Simulation summary

- CaAu4Al8Si (P4mm), neutral Au vacancy (site 1 of 4), 28-atom cell, from the pure elements: HSE06 (remark: doubtful: it includes the strain energy of another functional's geometry) ΔE$_f$ 2.83 eV
- fcc zirconium, neutral Zr$_{i}$ center, 27-atom cell, from the pure elements: r2SCAN ΔE$_f$ 3.86 eV